Simulation summary

formula; symmetry; theory; remark; result
tetragonal Pd2IrMgB; P4/mmm; r²SCAN; -; N(E_F) 0.095 per eV per atom
non-crystalline 52.7La2O3·47.3ZrO2; -; r2SCAN+rVV10; a learned potential made the glass; "average Z*(La) 4.13 e; average Z*(O) -2.63 e; average Z*(Zr) 4.84 e"